{"compound": "CeZnAsN", "space_group": "R-3m", "method": "r²SCAN", "ratio of bulk to shear moduli (K/G)": 1.93, "speed of sound (longitudinal) [km/s]": 4.87, "transverse wave speed c_T [km/s]": 2.70, "mean acoustic wave velocity [km/s]": 3.01, "θ_Debye [K]": 340, "κ_ph,min [W/m-K]": 0.83}
{"compound": "GaPt9Sc2", "space_group": "P4/mmm, #123", "method": "r²SCAN", "remark": "metallic, and in good metals electrons carry most of the heat", "ratio of bulk to shear moduli (K/G)": 2.51, "speed of sound (longitudinal) [km/s]": 4.49, "transverse wave speed c_T [km/s]": 2.29, "mean acoustic wave velocity [km/s]": 2.57, "θ_Debye [K]": 307, "κ_ph,min [W/m-K]": 0.81}
{"compound": "Cu2CaBa2Tl2O8", "space_group": "I4/mmm, #139", "expt.": "Debye temperature 255 K (calorimetric, low-temperature limit)", "method": "r²SCAN", "ratio of bulk to shear moduli (K/G)": 1.89, "speed of sound (longitudinal) [km/s]": 4.67, "transverse wave speed c_T [km/s]": 2.60, "mean acoustic wave velocity [km/s]": 2.90, "θ_Debye [K]": 351, "κ_ph,min [W/m-K]": 0.91}
{"compound": "AgLa2Si", "space_group": "Amm2, #38", "method": "r²SCAN", "remark": "metallic, and in good metals electrons carry most of the heat", "ratio of bulk to shear moduli (K/G)": 2.32, "speed of sound (longitudinal) [km/s]": 3.82, "transverse wave speed c_T [km/s]": 2.00, "mean acoustic wave velocity [km/s]": 2.24, "θ_Debye [K]": 220, "κ_ph,min [W/m-K]": 0.47}
{"compound": "Nb2Tl5S4Cl9", "space_group": "Immm, #71", "method": "r2SCAN+rVV10", "ratio of bulk to shear moduli (K/G)": 2.49, "speed of sound (longitudinal) [km/s]": 2.73, "transverse wave speed c_T [km/s]": 1.40, "mean acoustic wave velocity [km/s]": 1.56, "θ_Debye [K]": 158, "κ_ph,min [W/m-K]": 0.35}
{"compound": "InHg2AgSe4", "space_group": "I-42m, #121", "method": "r2SCAN+rVV10", "ratio of bulk to shear moduli (K/G)": 4.24, "speed of sound (longitudinal) [km/s]": 3.12, "transverse wave speed c_T [km/s]": 1.32, "mean acoustic wave velocity [km/s]": 1.50, "θ_Debye [K]": 146, "κ_ph,min [W/m-K]": 0.35}
{"compound": "Sn2PtNi5", "space_group": "I4/mmm, #139", "method": "r²SCAN", "remark": "metallic, and in good metals electrons carry most of the heat", "ratio of bulk to shear moduli (K/G)": 2.22, "speed of sound (longitudinal) [km/s]": 5.21, "transverse wave speed c_T [km/s]": 2.77, "mean acoustic wave velocity [km/s]": 3.09, "θ_Debye [K]": 388, "κ_ph,min [W/m-K]": 1.1}
{"compound": "Ba2SbO4", "space_group": "I4/mmm", "method": "r²SCAN", "remark": "metallic, and in good metals electrons carry most of the heat", "ratio of bulk to shear moduli (K/G)": 2.10, "speed of sound (longitudinal) [km/s]": 5.22, "transverse wave speed c_T [km/s]": 2.82, "mean acoustic wave velocity [km/s]": 3.14, "θ_Debye [K]": 362, "κ_ph,min [W/m-K]": 0.90}
{"compound": "Au5Pd6Sc", "space_group": "Immm, #71", "method": "r²SCAN", "remark": "metallic, and in good metals electrons carry most of the heat", "ratio of bulk to shear moduli (K/G)": 3.38, "speed of sound (longitudinal) [km/s]": 4.00, "transverse wave speed c_T [km/s]": 1.84, "mean acoustic wave velocity [km/s]": 2.08, "θ_Debye [K]": 244, "κ_ph,min [W/m-K]": 0.67}
{"compound": "Li2Ag4P6O18·2H2O", "space_group": "P-1, #2", "method": "r²SCAN", "ratio of bulk to shear moduli (K/G)": 3.08, "speed of sound (longitudinal) [km/s]": 4.30, "transverse wave speed c_T [km/s]": 2.04, "mean acoustic wave velocity [km/s]": 2.30, "θ_Debye [K]": 299, "κ_ph,min [W/m-K]": 0.89}
{"compound": "SnPd3Mg2", "space_group": "Cmmm, #65", "method": "r²SCAN", "remark": "metallic, and in good metals electrons carry most of the heat", "ratio of bulk to shear moduli (K/G)": 3.13, "speed of sound (longitudinal) [km/s]": 4.48, "transverse wave speed c_T [km/s]": 2.12, "mean acoustic wave velocity [km/s]": 2.39, "θ_Debye [K]": 279, "κ_ph,min [W/m-K]": 0.75}
{"compound": "InCu8Mg3", "space_group": "P3m1, #156", "method": "r²SCAN", "remark": "metallic, and in good metals electrons carry most of the heat", "ratio of bulk to shear moduli (K/G)": 2.84, "speed of sound (longitudinal) [km/s]": 4.84, "transverse wave speed c_T [km/s]": 2.37, "mean acoustic wave velocity [km/s]": 2.66, "θ_Debye [K]": 328, "κ_ph,min [W/m-K]": 0.91}
{"compound": "Be13Dy", "space_group": "Fm-3c, #226", "method": "r²SCAN", "remark": "metallic, and in good metals electrons carry most of the heat", "ratio of bulk to shear moduli (K/G)": 0.86, "speed of sound (longitudinal) [km/s]": 9.10, "transverse wave speed c_T [km/s]": 6.14, "mean acoustic wave velocity [km/s]": 6.70, "θ_Debye [K]": 945, "κ_ph,min [W/m-K]": 2.7}
{"compound": "AgS4", "space_group": "C2/m, #12", "method": "r2SCAN+rVV10", "remark": "metallic, and in good metals electrons carry most of the heat", "ratio of bulk to shear moduli (K/G)": 2.20, "speed of sound (longitudinal) [km/s]": 3.79, "transverse wave speed c_T [km/s]": 2.02, "mean acoustic wave velocity [km/s]": 2.26, "θ_Debye [K]": 234, "κ_ph,min [W/m-K]": 0.53}
{"compound": "AlPt2SrSi", "space_group": "P4/nmm, #129", "method": "r²SCAN", "remark": "metallic, and in good metals electrons carry most of the heat", "ratio of bulk to shear moduli (K/G)": 3.37, "speed of sound (longitudinal) [km/s]": 4.17, "transverse wave speed c_T [km/s]": 1.92, "mean acoustic wave velocity [km/s]": 2.17, "θ_Debye [K]": 242, "κ_ph,min [W/m-K]": 0.63}
{"compound": "beta-GaLiO2", "expt.": "transverse speed of sound 3500 m/s (orthorhombic, class 2mm, piezoelectrically stiffened shear mode v4D)", "method": "r²SCAN", "ratio of bulk to shear moduli (K/G)": 1.88, "speed of sound (longitudinal) [km/s]": 6.22, "transverse wave speed c_T [km/s]": 3.46, "mean acoustic wave velocity [km/s]": 3.86, "θ_Debye [K]": 521, "κ_ph,min [W/m-K]": 1.5}
{"compound": "Pb2O3", "space_group": "Pnma, #62", "method": "r²SCAN", "ratio of bulk to shear moduli (K/G)": 2.69, "speed of sound (longitudinal) [km/s]": 4.29, "transverse wave speed c_T [km/s]": 2.14, "mean acoustic wave velocity [km/s]": 2.40, "θ_Debye [K]": 290, "κ_ph,min [W/m-K]": 0.78}
{"compound": "Zr3CuAl3Si2", "space_group": "P-62m", "method": "r²SCAN", "remark": "metallic, and in good metals electrons carry most of the heat", "ratio of bulk to shear moduli (K/G)": 1.67, "speed of sound (longitudinal) [km/s]": 6.80, "transverse wave speed c_T [km/s]": 3.93, "mean acoustic wave velocity [km/s]": 4.36, "θ_Debye [K]": 509, "κ_ph,min [W/m-K]": 1.3}
{"compound": "L21 InAu2Yb", "method": "r²SCAN", "remark": "metallic, and in good metals electrons carry most of the heat", "ratio of bulk to shear moduli (K/G)": 4.25, "speed of sound (longitudinal) [km/s]": 2.88, "transverse wave speed c_T [km/s]": 1.22, "mean acoustic wave velocity [km/s]": 1.38, "θ_Debye [K]": 149, "κ_ph,min [W/m-K]": 0.39}
{"compound": "AlSr3P3", "space_group": "Pnma, #62", "method": "r2SCAN+rVV10", "ratio of bulk to shear moduli (K/G)": 1.58, "speed of sound (longitudinal) [km/s]": 5.02, "transverse wave speed c_T [km/s]": 2.94, "mean acoustic wave velocity [km/s]": 3.26, "θ_Debye [K]": 327, "κ_ph,min [W/m-K]": 0.69}
{"compound": "GaPd9Hf2", "space_group": "P4/mmm, #123", "method": "r²SCAN", "remark": "metallic, and in good metals electrons carry most of the heat", "ratio of bulk to shear moduli (K/G)": 2.30, "speed of sound (longitudinal) [km/s]": 4.87, "transverse wave speed c_T [km/s]": 2.55, "mean acoustic wave velocity [km/s]": 2.86, "θ_Debye [K]": 342, "κ_ph,min [W/m-K]": 0.90}
{"compound": "Ga3Zr5", "space_group": "P6_3/mcm, #193", "method": "r²SCAN", "remark": "metallic, and in good metals electrons carry most of the heat", "ratio of bulk to shear moduli (K/G)": 1.57, "speed of sound (longitudinal) [km/s]": 5.57, "transverse wave speed c_T [km/s]": 3.27, "mean acoustic wave velocity [km/s]": 3.63, "θ_Debye [K]": 395, "κ_ph,min [W/m-K]": 0.90}
{"compound": "SrGeSeO6", "space_group": "P312, #149", "method": "r²SCAN", "ratio of bulk to shear moduli (K/G)": 1.95, "speed of sound (longitudinal) [km/s]": 6.44, "transverse wave speed c_T [km/s]": 3.55, "mean acoustic wave velocity [km/s]": 3.96, "θ_Debye [K]": 507, "κ_ph,min [W/m-K]": 1.4}
{"compound": "Ni6Y2SiB", "space_group": "R-3m, #166", "method": "r²SCAN", "remark": "metallic, and in good metals electrons carry most of the heat", "ratio of bulk to shear moduli (K/G)": 3.00, "speed of sound (longitudinal) [km/s]": 5.64, "transverse wave speed c_T [km/s]": 2.71, "mean acoustic wave velocity [km/s]": 3.05, "θ_Debye [K]": 378, "κ_ph,min [W/m-K]": 1.1}